Simulation summary

With DFT-LDA, we obtain for L12 Ni3Sn [Pm-3m] a cell volume (4 atoms) of 48.14 Å³.
With r2SCAN meta-GGA, we obtain for orthorhombic potassium tantalate (KTaO3) [#65] a volume of the conventional unit cell (20 atoms) of 267.3 Å³.
With LAK, we obtain for CdGeN2 [I-42d] a cell volume of 217.1 Å³ and a number of atoms in the cell of 16.
With GGA-PBE, we obtain for B2 ruthenium aluminide [#221] a volume of the conventional unit cell (2 atoms) of 27.08 Å³ and a volume per atom of 13.54 Å³.